Simulation summary

AgInZrS4 (Imma) / hybrid DFT (HSE06) / calculated VBM–CBM gap 1.46 eV
Na2LiMnBr6 (P1) / r2SCAN+U+rVV10 / calculated VBM–CBM gap 0.35 eV
Ra2Pt3O8 (C2/m) / DFT (r2SCAN) / mh* (9° from a) 1.1 mₑ / hole eff. mass (b direction) 3.5 mₑ / mh at 9° to the (001) plane normal 3.6 mₑ
Ta4Nb3Re (P4/mmm) / DFT (r2SCAN) / plasma frequency ωp 6.95 eV / √⟨v_F²⟩ 5.74 ×10⁵ m/s / ρλ 6.18 ×10⁻¹⁶ Ω m² / lowest plasma frequency ωp 5.06 eV / largest principal value of ωp 7.73 eV / ρλ product along the best axis 4.98 ×10⁻¹⁶ Ω m²